First-principles data

Crystal & Symmetry & Method & Result \\
\hline
BaAu2Se2 & I41/amd & r2SCAN+rVV10 & hole mass (in the ab plane) 0.58 m_e; hole mass (along c) 1.2 m_e \\
BiCrO4 & Cmcm & r2SCAN+U & hole mass (along c) 3.3 m_e; hole mass (along a) 4.3 m_e; hole mass (along b) 4.4 m_e \\